Simulation summary

Formula, Symmetry, Method, Result
tetragonal AlPd₅Zr, P4/mmm, r2SCAN meta-GGA, nearest neighbours (Pd–Al) 2.50 Å; nearest neighbours (Pd–Pd) 2.82 Å; nearest neighbours (Zr–Pd) 2.82 Å
rhombohedral B₂Cs₂HfO₆, R-3m, r2SCAN+rVV10, nearest neighbours (B–O) 1.38 Å; nearest neighbours (Hf–O) 2.08 Å; nearest neighbours (Cs–O) 2.97 Å
Rb2LiMnBr6, P-3m1, r2SCAN+U+rVV10, nearest neighbours (Mn–Br) 2.58 Å; nearest neighbours (Li–Br) 2.67 Å; nearest neighbours (Rb–Br) 3.64 Å
rhombohedral CaI₈Sr₃, R-3m, r2SCAN+rVV10, nearest neighbours (Ca–I) 3.16 Å; nearest neighbours (Sr–I) 3.26 Å